Simulation summary

Task: estimate the r2SCAN+rVV10 result for C7H4Ag2O6S [P-1].
Answer: energy above hull 236 meV/atom, cohesive energy 5.01 eV/atom and density 3.30 g/cm³

Q: What does DFT-r2SCAN give for RhBa2TeO6 [R-3m, #166]?
A: The energy above hull is 87 meV/atom, the cohesive energy is 4.80 eV/atom, the density is 6.73 g/cm³ and the formation energy with spin-orbit coupling is -1.916 eV/atom.

As measured, K2MgN4H8 (orthorhombic) has a density of 1.6 g/cm³ (single crystal, direct density measurement).
Task: estimate the DFT-r2SCAN result for K2MgN4H8 [P2_1/c, #14].
Answer: energy above hull 0.0 meV/atom, cohesive energy 3.27 eV/atom and density 1.67 g/cm³

Task: estimate the r2SCAN+U result for MnMg3O4 [Pm-3m, #221].
Answer: energy above hull 31 meV/atom and density 4.05 g/cm³

Task: estimate the DFT-r2SCAN result for SnScKF6 [P3, #143].
Answer: energy above hull 76 meV/atom, cohesive energy 4.83 eV/atom, density 3.66 g/cm³ and formation energy with spin-orbit coupling -3.337 eV/atom

Task: estimate the r2SCAN+rVV10 result for CeSrNa2Br8 [P2/m, #10].
Answer: energy above hull 54 meV/atom, cohesive energy 3.58 eV/atom and density 3.76 g/cm³

Task: estimate the r2SCAN+rVV10 result for Y2Se2S [Immm, #71].
Answer: energy above hull 37 meV/atom, cohesive energy 5.67 eV/atom and density 4.45 g/cm³

Q: What does DFT-r2SCAN give for Mn2Ca2O2SeS [Cm, #8]?
A: The energy above hull is 0.0 meV/atom, the cohesive energy is 4.88 eV/atom and the density is 3.68 g/cm³.